Simulation summary

Q: What does r²SCAN give for BaZn (Pm-3m)?
A: The heat capacity per unit mass at room temperature is 0.255 J/(g K) and the C_el is 1.0 J/(mol K).

Q: What does r²SCAN+U give for tetragonal MoO₂?
A: The heat capacity per unit mass at room temperature is 0.452 J/(g K) and the C_el is 0.3 J/(mol K).

Task: estimate the r²SCAN result for tetragonal Cu₂MgY₂ (P4/mbm, #127).
Answer: heat capacity per unit mass at room temperature 0.381 J/(g K) and C_el 3.5 J/(mol K)

Task: estimate the r²SCAN result for α-Co (P6₃/mmc, #194).
Answer: heat capacity per unit mass at room temperature 0.418 J/(g K) and C_el 0.6 J/(mol K)

Task: estimate the r²SCAN result for Zr3AlC2 MAX phase (P63/mmc).
Answer: heat capacity per unit mass at room temperature 0.380 J/(g K) and C_el 1.2 J/(mol K)

Q: What does r²SCAN give for cubic VTi₇N₈ (Fm-3m, #225)?
A: The heat capacity per unit mass at room temperature is 0.611 J/(g K) and the C_el is 5 J/(mol K).

Q: What does r²SCAN give for C40 TaGe₂?
A: The heat capacity per unit mass at room temperature is 0.223 J/(g K) and the C_el is 0.6 J/(mol K).

Task: estimate the r²SCAN result for cubic W₇Ta (Im-3m, #229).
Answer: heat capacity per unit mass at room temperature 0.131 J/(g K) and C_el 1.6 J/(mol K)

Task: estimate the r²SCAN+U result for delafossite PdCoO₂.
Answer: heat capacity per unit mass at room temperature 0.359 J/(g K) and C_el 0.4 J/(mol K)

Task: estimate the r²SCAN result for Zr5Ir3 (P63/mcm).
Answer: heat capacity per unit mass at room temperature 0.195 J/(g K) and C_el 4.8 J/(mol K)